Simulation summary

[PET-OMAD-S (machine-learned potential)] AgLaSb2 in P4/nmm, #129: cell volume (Z = 2) = 203.8 Å³
[r2SCAN] RbHgBiBr3Cl3 in P1: cell volume (9 atoms) = 332.2 Å³, volume per atom = 36.91 Å³
[HSE06+D3] BiMgCaCsTe in Pnma, #62: cell volume = 741.8 Å³, number of formula units Z = 4, volume per atom = 37.09 Å³
[rMS-RPBEl] YBaB2O6 in R-3, #148: cell volume (hexagonal axes, Z = 3) = 449.8 Å³, volume per atom = 14.99 Å³
[r2SCAN] TiMo4Ga2 in P-1: cell volume = 851.2 Å³, number of atoms in the cell = 56
[HSEsol] AlBS3 in Cc, #9: cell volume (Z = 4) = 333.0 Å³, volume per atom = 16.65 Å³
[PBEsol] alpha-quartz BeF2 in P3121: cell volume (9 atoms) = 101.3 Å³
[PET-OMAD-S (machine-learned potential)] PtPdHf10 in C2/m, #12: cell volume = 484.9 Å³, number of formula units Z = 2, volume per atom = 20.21 Å³
[rev-vdW-DF2] SnNiCuAg in Pmn21, #31: cell volume = 121.0 Å³, number of formula units Z = 2
[PET-OMat-S (machine-learned potential)] ZnMg2CdTe4 in Pmm2, #25: cell volume = 269.5 Å³, number of atoms in the cell = 8
[r2SCAN+rVV10] Ga2GeSb in I4/mmm, #139: cell volume = 171.0 Å³, number of formula units Z = 2
[PBEsol] Ga3AgSr in I4mm, #107: cell volume (Z = 2) = 208.1 Å³